[HSE06] low-temperature 4H-MnO₃Sr, (001) surface, outermost layer SrO, subsurface O and Mn, from the bulk band edges: conduction band minimum below the vacuum level = 1.80 eV
[HSE06] Ba2As2S5 (space group Pca21), (210) surface, ending in Ba (out of Ba4S2) over S, S (out of AsS3), half a plane of S, AsS2 (out of AsS3), AsS2, Ba3S2 (out of Ba4S2) and As, from the bulk band edges: conduction band minimum below the vacuum level = 2.98 eV
[HISS+SOC] As₂BIn₃Sb₂ (space group Cm), (010) surface, film 4.2 angstroms in thickness: conduction band minimum below the vacuum level = 3.62 eV
[HSE06] BiKP₂S₆ (space group P2₁), (100) surface, outermost layer S, subsurface S, from the bulk band edges: conduction band minimum below the vacuum level = 3.47 eV
[HSE06] scheelite-type CaO₄Se, (112) surface, outermost layer O, subsurface O, O and O, from the bulk band edges: conduction band minimum below the vacuum level = 3.44 eV
[r2SCAN] Ga₂N₃Sc (space group Cmc2₁), (010) surface, film 8.6 angstroms in thickness: conduction band minimum below the vacuum level = 3.27 eV
[HSE06] CaHfO₈V₂ (space group I4̄m2), (100) surface, film 10.5 angstroms in thickness: conduction band minimum below the vacuum level = 4.38 eV
[HSE06] inverse spinel CuGa₂O₄ (space group Imma), (100) surface, outermost layer a half-occupied layer of CuO₂, subsurface Ga₂O₂, from the bulk band edges: conduction band minimum below the vacuum level = 4.44 eV
[r2SCAN] Cu₂O₅Y₂ (space group Pna2₁), (100) surface, outermost layer a half-occupied layer of O, subsurface Cu, Y, a half-occupied layer of O and O, from the bulk band edges: conduction band minimum below the vacuum level = 4.20 eV
[HSE06] weberite-type Gd₃NbO₇ (space group C222₁), (011) surface, outermost layer O, subsurface O and O, from the bulk band edges: conduction band minimum below the vacuum level = 2.69 eV
[HSE06] InPS₄ (space group I4̄), (112) surface, outermost layer S, subsurface 2 S, from the bulk band edges: conduction band minimum below the vacuum level = 4.24 eV
[HSE06] Ca₇N₉NbSi₂ (space group P2₁/m), (010) surface, outermost layer Ca, subsurface 2 Ca, from the bulk band edges: conduction band minimum below the vacuum level = -0.02 eV
[r2SCAN] CuPt2S4 (space group P2/m), (001) surface, ending in half a plane of Pt over Cu, from the bulk band edges: conduction band minimum below the vacuum level = 4.76 eV
[HSE06] Ba₃S₅Ti (space group I4/mcm), (110) surface, outermost layer a half-occupied layer of Ba₂S₂, subsurface Ba, from the bulk band edges: conduction band minimum below the vacuum level = 2.70 eV
[HSE06] As₂O₁₂S₃ (space group P2₁/c), (001) surface, outermost layer O, subsurface 2 O, from the bulk band edges: conduction band minimum below the vacuum level = 3.32 eV
[r2SCAN+rVV10] CCsNSe (space group Pnma), (010) surface, outermost layer CCsNSe, subsurface CCsNSe, from the bulk band edges: conduction band minimum below the vacuum level = 1.08 eV
[r2SCAN] GaAl4P2As3 (space group Imm2), (100) surface, 7.9 Å film: conduction band minimum below the vacuum level = 4.15 eV
[r2SCAN+rVV10] CsS₂Sm (space group R3̄m), (101̄4) surface, outermost layer S, subsurface CsSm, from the bulk band edges (remark: 4f levels left out): conduction band minimum below the vacuum level = 2.33 eV
[r2SCAN] triclinic MoO₄Zn, (001) surface, outermost layer 3 O, subsurface Zn, from the bulk band edges: conduction band minimum below the vacuum level = 4.10 eV
[r2SCAN] Zr2N2S (space group P63/mmc), (10-10) surface, ending in half a plane of S over ZrN, from the bulk band edges: conduction band minimum below the vacuum level = 4.41 eV
[r2SCAN] MgZn7O8 (space group P3m1), (11-20) surface, ending in Zn4O4 over MgZn3O4, from the bulk band edges: conduction band minimum below the vacuum level = 4.78 eV
[r2SCAN] Ge₇P₁₂Sr (space group R3̄), (101̄1) surface, outermost layer Ge, subsurface P, from the bulk band edges: conduction band minimum below the vacuum level = 4.01 eV
[HSE06] AsRuV (space group F4̄3m), (111) surface, outermost layer V, subsurface Ru, from the bulk band edges: conduction band minimum below the vacuum level = 3.27 eV
[r2SCAN] TbPS4 (space group I41/acd), (213) surface, ending in S (out of PS) over 2 S (out of Tb2S2), S, 2 S, 2 Tb (out of Tb2S2), P (out of PS) and P3S3, from the bulk band edges (remark: 4f levels left out): conduction band minimum below the vacuum level = 4.15 eV
[HSE06] As₂Ga₄NP (space group I4̄2m), (100) surface, film 5.3 angstroms in thickness: conduction band minimum below the vacuum level = 4.25 eV
[HSE06] BaSrTi2O6 (space group P4/mmm), (001) surface, ending in BaO over TiO2, from the bulk band edges: conduction band minimum below the vacuum level = 0.36 eV
[HSE06] HgNaO₄P (space group Cmcm), (010) surface, outermost layer a half-occupied layer of O, subsurface Hg, from the bulk band edges: conduction band minimum below the vacuum level = 4.45 eV
[r2SCAN] CuLa₃O₂S₃ (space group Pnma), (013) surface, outermost layer O, subsurface CuO, from the bulk band edges: conduction band minimum below the vacuum level = 2.50 eV
[HSE06] CrMg₅S₆ (space group C2/m), (101̄) surface, outermost layer S, subsurface Mg₅CrS₄, from the bulk band edges: conduction band minimum below the vacuum level = 2.26 eV
[PBEsol] ordered Mg₀.₅Cd₀.₂₅Hg₀.₂₅Se (space group Cm), (010) surface, film 10.7 angstroms in thickness: conduction band minimum below the vacuum level = 4.29 eV
[HSE06] Mg₄N₄Ti (space group P1̄), (001) surface, outermost layer a half-occupied layer of Mg, subsurface N, from the bulk band edges: conduction band minimum below the vacuum level = 1.88 eV
[HSE06] Ba₂N₃V (space group Cmce), (010) surface, outermost layer Ba, subsurface N, from the bulk band edges: conduction band minimum below the vacuum level = -0.08 eV